1. perovskite CaNbO3, wavelength: 633, thickness: 10: r²SCAN smallest principal plasma frequency ħω_p 3.29 eV, intermediate-to-maximum principal plasma frequency ratio 0.97, transparency bandwidth above the lowest plasmon energy 2.63 eV, optical reflectivity at a wavelength of 633 nm 41 %, Q_LSP (−ε′/ε″) at 633 nm 0.90, lightness L* 38
2. BaRh6Ga12 [R-3m]: r²SCAN lightness in the CIE L*a*b* color space 76, CIELAB a* 2, CIE b* 1, C* value in CIELAB color space 2
3. monoclinic CsHTe [P21/m]: r2SCAN+D3(BJ)-ATM mean atomic volume 38.8 Å³/atom
4. tetragonal CuVZn6 [P4/mmm]: LDA (VWN) DOS within ~0.2 eV of E_F 0.452 states/eV per atom
5. tetragonal Co2Ni4Sc [I4/mmm]: r²SCAN avg. Bader vol. (Sc) 10.0 Å^3, avg. Bader vol. (Co) 11.4 Å^3, avg. Bader vol. (Ni) 12.9 Å^3
6. SrCa2Al [P4/mmm]: r²SCAN second-order elastic constant C11 42.0 GPa, second-order elastic constant C12 6.7 GPa, second-order elastic constant C13 15.8 GPa, second-order elastic constant C33 34.2 GPa, second-order elastic constant C44 16.8 GPa, second-order elastic constant C66 16.6 GPa
7. hexagonal As4IO6Rb [P6/mmm]: r2SCAN+rVV10 shifted to the HSE06 gap refractive index for 589 nm light polarised normal to the c axis 2.17, n (E ∥ c, λ = 589 nm) 1.99
8. rhombohedral HRhS2 [R3m]: HSE06 calculated electronic band gap 2.22 eV